When AuPt (P4/mmm) is calculated with RPBE, the unit cell volume is 34.13 Å³ and the number of atoms in the cell is 2.

When Ge$_3$Si$_5$ (I$\bar{4}$2m) is calculated with r²SCAN, the unit cell volume (16 atoms) is 336.2 Å³ and the volume per atom is 21.01 Å³.

When YBi2SbTe6 (C2/m) is calculated with r²SCAN+rVV10, the unit cell volume is 5523 Å³, the number of atoms in the cell is 160 and the volume per atom is 34.52 Å³.

We ran GGA-PBEsol on sphalerite TeZn and found that its unit cell volume (8 atoms) is 223.4 Å³.

We ran r²SCAN+D3(BJ)-ATM on O$_4$SiSr$_2$ (Fddd) and found that its unit cell volume (56 atoms) is 838.0 Å³ and its volume per atom is 14.96 Å³.

We ran SevenNet-l3i5 (machine-learned potential) on Sr2Sb5As (Cm) and found that its unit cell volume (16 atoms) is 532.9 Å³.

We ran GGA-PBE on S$_2$YbZn (R$\bar{3}$m) and found that its unit cell volume (hexagonal axes, 12 atoms) is 233.2 Å³.

When F$_4$O$_2$Rb$_2$Se (I4/mmm) is calculated with GGA-PBEsol, the unit cell volume is 315.3 Å³ and the number of atoms in the cell is 18.

We ran vdW-DF2 on CsCuS$_6$ (P$\bar{1}$) and found that its unit cell volume (32 atoms) is 904.3 Å³.

When I$_6$MnRb$_2$ (Fm$\bar{3}$m) is calculated with PET-OMat-S (machine-learned potential), the unit cell volume (36 atoms) is 1515 Å³.

When YCu2Lu (Fm-3m) is calculated with PBE+U, the unit cell volume (16 atoms) is 326.5 Å³ and the volume per atom is 20.41 Å³.

We ran r²SCAN on O$_8$V$_3$Zn (P1) and found that its unit cell volume is 137.6 Å³, its number of formula units Z is 1 and its volume per atom is 11.47 Å³.